| Crystal | Symmetry | Theory | Resistivity–mean free path product along the worst axis [×10⁻¹⁶ Ω m²] |
|---|---|---|---|
| Ti$_{4}$Ni$_{3}$Pt$_{2}$ | C2/m | DFT-r2SCAN | 28.3 |
| Pt$_{5}$Cu$_{3}$ | R$\bar{3}$m | DFT-r2SCAN | 9.65 |
| γ′-Cu$_{3}$Al | - | DFT-r2SCAN | 9.04 |
| Cu5Si2S7 | Cc | DFT-r2SCAN | 66.3 |
| Y$_{3}$RhPt$_{2}$Sn$_{3}$ | P$\bar{6}$2m | DFT-r2SCAN | 36.6 |
| NbMnP$_{2}$ | Pnma | DFT-r2SCAN | 90.9 |
| AgAu$_{12}$In$_{6}$ | P$\bar{1}$ | DFT-r2SCAN | 18.2 |
| Zr$_{2}$Ni$_{6}$Cu | C2/m | DFT-r2SCAN | 16.7 |